First-principles data

Al3 Ga4 Zn2 (space group P3m1) by r2SCAN meta-GGA → electronic density of states at the Fermi level N(EF) 0.35 per eV per atom
SrAu3Si (space group P4/nmm) by r2SCAN meta-GGA → electronic density of states at the Fermi level N(EF) 0.42 per eV per atom
Y2PtB10 (space group Pbam) by r2SCAN meta-GGA → electronic density of states at the Fermi level N(EF) 0.14 per eV per atom
Ag1 Dy1 Si1 (space group P-62m) by r2SCAN meta-GGA → electronic density of states at the Fermi level N(EF) 0.13 per eV per atom